DFT results

α-Ga2O3 in R-3c, native oxygen interstitial
functional: DD-RSH-CAM
(+2/+1) charge transition level above the VBM: 1.44 eV
(+2/+1) charge transition level below the CBM: 4.44 eV
(+1/0) charge transition level above the VBM: 2.29 eV
(+1/0) charge transition level below the CBM: 3.59 eV
(0/-2) charge transition level above the VBM: 4.55 eV
(0/-2) charge transition level below the CBM: 1.33 eV